First-principles data

| formula | space group | case | functional | remark | result |
|---|---|---|---|---|---|
| (111) TaWO₄ surface | No. 65 | terminated by 2 O over TaW, from the bulk band edges | DFT-HSE06 | - | surface electron affinity (EA) 3.68 eV |
| (110) half-Heusler GdPtSb surface | - | terminated by GdPtSb over GdPtSb | DFT-r2SCAN | - | surface energy σ 1.19 J/m2 |
| NiCuSb2 | P-3m1 | (10-11) surface, ending in half a plane of Ni over Sb | DFT-r2SCAN | - | vacuum work function 4.56 eV |
| Ba3Ru(CN)3 | P63/m | - | DFT-r2SCAN | - | absorptance averaged over the solar spectrum in the opaque limit 72 %; light transmittance τ_v of a 10 nm layer 57 %; hyperbolic spectral bandwidth Δ(ħω) 0.53 eV; absorptive part ε_2 of the interband dielectric function averaged from 800 to 2500 nm 0.98 |
| BaCaZn10 | Pmmm | - | DFT-r2SCAN | - | average Bader charge of Ba 1.11 e; average Bader charge of Ca 1.37 e; average Bader charge of Zn -0.25 e |
| Ca₄TiN₄ | No. 2 | T = 600 K | DFT-r2SCAN | - | lattice thermal conductivity 2.6 W/m-K; phonon thermal conductivity of the isotopically pure crystal 2.6 W/m-K; lattice contribution to the thermal conductivity with 100 nm grains 2.3 W/m-K; phonon thermal diffusivity D_ph 1.1 mm²/s; volumetric heat capacity at constant volume 2.49 MJ/(m³ K); heat-capacity-weighted anharmonic linewidth (% of frequency) 4.4 |
| (001) InSe₂ surface | No. 12 | terminated by Se over In | r²SCAN+rVV10 | - | out-of-plane displacement of outer selenium atoms (positive away from the slab centre) 0.00 angstrom |
| BaSiO₃ | No. 15 | holes | r²SCAN + spin-orbit coupling | The holes are so heavy that they may hop rather than move in bands, which the calculation assumes | thermopower at 300 K for a doping level of 1e+18 cm⁻³ 725 uV/K; thermopower at 300 K for a doping level of 1e+19 cm⁻³ 526 uV/K; thermopower at 300 K for a doping level of 1e+20 cm⁻³ 327 uV/K |
| Ba₈Au₂P | No. 12 | - | DFT-HSE06 | doubtful: it includes the strain energy of another functional's geometry | formation energy from the elements -0.49 eV/atom |
| LuBiO₄ | No. 15 | holes | r²SCAN + spin-orbit coupling | The undoped crystal's own electrons and holes change the coefficient by 10 μV/K or more up to 10¹⁹ per cm³ at 900 K, and the second set's often at heavier doping and lower temperature too. Those values, of which some even have their sign reversed, hang on the gap, and on giving electrons and holes the same relaxation time. r2SCAN usually makes a gap too narrow. HSE06 gives these bands a gap of 2.07 eV | maximum PF/τ at 300 K 8.7 ×10¹⁰ W/(m K² s); maximum PF/τ at 600 K 18 ×10¹⁰ W/(m K² s); maximum PF/τ at 900 K 24 ×10¹⁰ W/(m K² s) |
| HfTi3As2P2 | P3m1 | - | DFT-r2SCAN | - | nearest-neighbour Ti–P distance 2.45 angstrom; nearest-neighbour Hf–P distance 2.55 angstrom; nearest-neighbour Ti–As distance 2.64 angstrom |
| CoMnP2O7 | P1 | - | r²SCAN+U | - | elastic stiffness constant C11 191 GPa; elastic stiffness constant C12 106 GPa; elastic stiffness constant C13 98.8 GPa; elastic stiffness constant C22 190 GPa; elastic stiffness constant C23 119 GPa; elastic stiffness constant C33 186 GPa |